First-principles data

When a sheet of MgSnIBr5 is calculated with PET-OMat-S (machine-learned potential) (remark: doubtful: the cell and its end members may not have kept one structure), the energy of mixing from MgSnBr6 and MgSnI6 as such sheets is 2.396 meV/atom.